compound  symmetry  method  result
LuRhSn  No. 189  r²SCAN  real part of the dielectric constant at a wavelength of 633 nm 9.5; imaginary part of the dielectric function at 633 nm 12
Sb2Te3(0001)/SrV2O6(100) stack  -  r2SCAN+rVV10  ideal work of separation 0.180 J m-2; minimum atom–atom distance between film and substrate 2.86 angstrom; interfacial dipole energy -1.60 eV